DFT results

According to MACE-MPA-0 (machine-learned potential), ScNbO4 (Cmcm) has a cell volume of 354.9 Å³ and a number of atoms in the cell of 24.
According to r2SCAN+SOC, Ti2NbW3N6 (R3, rhombohedral) has a cell volume (hexagonal axes) of 360.0 Å³ and a number of atoms in the cell of 36.